Simulation summary

At the r2SCAN+rVV10 level, Te6ICl2 [C2/m] shows a total spin moment of 0.00 μB per formula unit.
According to r2SCAN+rVV10, CsScCl3 [P63/mmc] (remark: the magnetic order is undecided) has a magnetic moment of 0.00 μB per formula unit.
According to r2SCAN+rVV10, monoclinic EuBiO4 [P2/c] has a magnetic moment of 0.00 μB per formula unit.
According to WC, RuCo7 [P4/mmm] (remark: another spin order may be lower) has a total spin moment of 9.24 μB/formula unit.